First-principles data

triclinic RuP₃ [P1̄], temperature: 900, doping: 20
functional: r²SCAN's bands with HSE06's correction to the gap (with spin-orbit coupling)
calculated band gap with spin-orbit coupling, negative for an overlap: 1.96 eV